formula  symmetry  method  result
MgCdZn<sub>2</sub>Se<sub>4</sub>  Cm  HSE06  unit cell volume 405.2 Å³; number of formula units Z 2; volume per atom 25.33 Å³
RbBaP  P6<sub>3</sub>/mmc  optB88-vdW  unit cell volume 194.7 Å³; number of atoms in the cell 6
ordered Si<sub>0.5</sub>Ge<sub>0.5</sub>  P-6m2  HSE06  unit cell volume (8 atoms) 171.0 Å³; volume per atom 21.37 Å³
LiTaOsSn  F-43m  MS0  unit cell volume (16 atoms) 247.1 Å³; volume per atom 15.44 Å³